{"compound": "MgCoSiO4", "space_group": "Pnma", "system": "at 600 K", "method": "r2SCAN+U", "frequency below which phonons contribute 50% of κ_L [cm⁻¹]": 86, "frequency below which phonons contribute 90% of κ_L [cm⁻¹]": 268}
{"compound": "InSbS", "space_group": "Cm, monoclinic", "method": "r2SCAN+rVV10 and r2SCAN", "frequency of the most intense Raman mode [cm⁻¹]": 119, "percent area of the most intense Raman band": 26, "scattering efficiency of the most intense Raman band [×10⁻⁹ per cm per sr]": 13000, "Raman efficiency (total) [×10⁻⁹ per cm per sr]": 48000, "average electronic dielectric constant": 10.44}
{"compound": "Pd5Bi", "space_group": "C2/m, monoclinic", "method": "r2SCAN meta-GGA", "mass per unit volume [g/cc]": 12.52, "energy above the lowest-energy combination of other phases [meV per atom]": -9, "cohesion energy [eV atom⁻¹]": 3.99, "DOS(E_F) [per eV per atom]": 0.44}
{"compound": "KZr2Ir2Pt2AlAs2", "space_group": "R3m", "method": "r2SCAN meta-GGA", "mass per unit volume [g/cc]": 9.49, "cohesion energy [eV atom⁻¹]": 5.59, "DOS(E_F) [per eV per atom]": 0.294}
{"compound": "Ca2MgPuO6", "space_group": "P2_1/c, monoclinic", "method": "r2SCAN meta-GGA", "ΔE_hull [meV per atom]": 31, "cohesion energy [eV atom⁻¹]": 5.66, "mass per unit volume [g/cc]": 5.86, "formation energy with SOC [eV atom⁻¹]": -3.099}
{"compound": "Ti5TaO3", "space_group": "P31m, trigonal", "method": "r2SCAN meta-GGA", "total magnetic moment per atom [μB per atom]": 0.00}
{"compound": "(301)-oriented orthorhombic TbMnO3 surface", "method": "r2SCAN meta-GGA", "remark": "may be polar", "surface energy γ [J m-2]": 1.34}
{"compound": "BaNiF6 (11-20)/TiS3 (001)", "method": "r2SCAN+rVV10", "work per unit area to separate the interface into two free surfaces [J m-2]": 0.300, "shortest film–substrate distance [Å]": 2.67, "interfacial dipole energy [eV]": 1.42}
{"compound": "CdPd2PtO6", "space_group": "Cmmm, orthorhombic", "method": "r2SCAN meta-GGA", "N_4d(E_F) of Cd in states/(eV·Cd atom)": 0.004, "N_4d(E_F) of Pd in states/(eV·Pd atom)": 0.16, "N_5d(E_F) of Pt in states/(eV·Pt atom)": 0.37, "N_2p(E_F) of O in states/(eV·O atom)": 0.060}
{"compound": "TaNiRuIr", "space_group": "Pmmm", "method": "r2SCAN meta-GGA", "mean interband ε″ (800–2500 nm)": 33}
{"compound": "BaMg(CO3)2", "space_group": "R-3, rhombohedral", "system": "interstitial O (O_i)", "method": "HSE06 hybrid DFT", "remark": "further charges may be stable", "transition level ε(0/2-) measured from the VBM [eV]": 2.67, "transition level ε(0/2-) measured down from the CBM [eV]": 3.59}
{"compound": "Y2Ru3Ge5", "space_group": "Ibam, orthorhombic", "system": "free holes", "method": "r2SCAN + SOC", "remark": "The undoped crystal's own electrons and holes change the coefficient by 10 μV/K or more up to 10²⁰ per cm³ at 300 K, up to 10²¹ at 600 K and up to 10²¹ at 900 K, and the second set's often at heavier doping and lower temperature too. Those values hang on the overlap, and on giving electrons and holes the same relaxation time. HSE06 gives these bands no gap", "thermopower at 600 K for a doping level of 1e+18 cm⁻³ [μV/K]": 9, "thermopower at 600 K for a doping level of 1e+19 cm⁻³ [μV/K]": 10, "thermopower at 600 K for a doping level of 1e+20 cm⁻³ [μV/K]": 14, "thermopower at 600 K for a doping level of 1e+21 cm⁻³ [μV/K]": 29}
{"compound": "Zr2Ta2Au", "space_group": "I4/mmm", "method": "r2SCAN meta-GGA", "formation energy [eV atom⁻¹]": -0.23}
{"compound": "In (110)/ZrSiS (001)", "method": "r2SCAN+rVV10", "work per unit area to separate the interface into two free surfaces [J m-2]": 0.508, "shortest film–substrate distance [Å]": 2.84, "Φ(film) − Φ(substrate) [eV]": -0.767}
{"compound": "ZrTe5", "space_group": "Cm, monoclinic", "method": "r2SCAN+rVV10 and r2SCAN", "elastic modulus c46 [GPa]": 0.3}
{"compound": "P41212 Ti5Si4(100) on I41/amd Sn(101)", "method": "r2SCAN+rVV10", "work per unit area to separate the interface into two free surfaces [J m-2]": 2.36, "shortest film–substrate distance [Å]": 2.76, "Φ(film) − Φ(substrate) [eV]": -0.22}
{"compound": "ZnTiF6", "space_group": "P-31c", "method": "OFR2", "formation energy [eV atom⁻¹]": -3.00}
{"compound": "VNbO5", "space_group": "P4/nmm, tetragonal", "method": "MN12-SX", "computed direct gap E_g,dir [eV]": 3.100}
{"compound": "ordered Hf0.5Ti0.5GeO4", "space_group": "I-4, tetragonal", "system": "at 2 GPa", "method": "r2SCAN meta-GGA", "atomic volume [A^3/atom]": 9.8}
{"compound": "NiGeO3", "space_group": "P2_1/c, monoclinic", "system": "temperature: 300", "method": "Boltzmann equation in the hybrid HSE06", "remark": "without scattering by spins", "mean phonon thermal conductivity at 300 K from Boltzmann transport with the HSE06 hybrid functional [W/m·K]": 6.93, "smallest principal value of the HSE06 BTE lattice thermal conductivity tensor at 300 K [W/m·K]": 5.84, "κ_L,max/κ_L,min at 300 K (HSE06, BTE)": 1.49}
{"compound": "NaGa3O5", "space_group": "C2/m, monoclinic", "method": "HSE06 hybrid DFT", "computed smallest valence-to-conduction band separation at the same k-point [eV]": 4.27, "bandgap calculated with spin–orbit coupling (SOC) [eV]": 4.18}
{"compound": "WMoFe2", "space_group": "R3m", "system": "double counting: fixed, bands: pbesol, kelvin: 600", "method": "PBEsol+DMFT at 600 K with a fixed double counting, paramagnetic", "gap in the paramagnetic DMFT spectral function [eV]": 0.0, "DMFT mass enhancement": 1.83, "linear specific-heat coefficient γ (DMFT, per f.u.) [mJ/(mol K²)]": 28.3, "largest long-time local moment (z component, paramagnetic DMFT) [μB]": 0.96, "largest instantaneous local magnetic moment along one axis from DMFT [μB]": 2.05}
{"compound": "RhF3 (01-12)/rhombohedral Al2O3 (01-12)", "method": "r2SCAN+rVV10 with HSE06 band edges", "VBO (film relative to the substrate) [eV]": 0.82, "CBO (film relative to the substrate) [eV]": -4.18}
{"compound": "Fe5Ga", "space_group": "Cmmm, orthorhombic", "method": "r2SCAN meta-GGA", "shear modulus of elasticity [GPa]": 60, "elastic modulus (E) [GPa]": 160}
{"compound": "GeAs4Se8", "space_group": "F-43m, cubic", "method": "HSE06 + SOC", "σ/τ (undoped, 600 K) [×10¹⁸ per Ω m s]": 0.0033, "σ/τ (undoped, 900 K) [×10¹⁸ per Ω m s]": 0.095}
{"compound": "stibioclaudetite (SbAsO3)", "space_group": "P21/c", "system": "Te on Sb's site", "method": "r2SCAN+rVV10 with HSE06 band edges", "transition level ε(+/-) measured from the VBM [eV]": 2.92, "transition level ε(+/-) measured down from the CBM [eV]": 1.58, "transition level ε(-/3-) measured from the VBM [eV]": 3.44, "transition level ε(-/3-) measured down from the CBM [eV]": 1.06}
{"compound": "Y2ScZnO", "space_group": "P4/mmm", "method": "r2SCAN meta-GGA", "shear modulus of elasticity [GPa]": 64.3, "elastic modulus (E) [GPa]": 156, "Poisson's ratio (μ)": 0.22, "mass per unit volume [g/cc]": 5.20, "B [GPa]": 91.3, "universal elastic anisotropy index": 0.09}
{"compound": "Y4Mg3Ir2", "space_group": "P2/m, monoclinic", "method": "r2SCAN meta-GGA", "total DOS at the Fermi energy calculated with SOC [per eV per atom]": 0.71, "cohesive energy with SOC [eV atom⁻¹]": 4.28}
{"compound": "amorphous Y0.9Al0.1O1.5 on GaAs", "method": "dielectric-dependent PBE0", "remark": "a learned potential made the glass; this method failed its lab check", "computed forbidden gap width of the dielectric [eV]": 5.843}
{"compound": "Li2NbPO6", "space_group": "R-3, rhombohedral", "method": "SevenNet-0 (machine-learned potential)", "formation energy [eV atom⁻¹]": -2.21}
{"compound": "CaB2C6", "space_group": "Fmm2", "method": "r2SCAN meta-GGA", "atomic volume [A^3/atom]": 11.4}
{"compound": "MgGeF6", "space_group": "P-31c", "method": "r2SCAN meta-GGA", "formation energy [eV atom⁻¹]": -3.14}